Formula	Case	Theory	Remark	Standard deviation over sites of the vertical charge transition level above the VBM, charge 0 to -1 [eV]
melt-quenched amorphous ZrO₂	Clᵢ	hybrid DFT (HSE06)	this method missed its lab check; a learned potential made the glass	0.46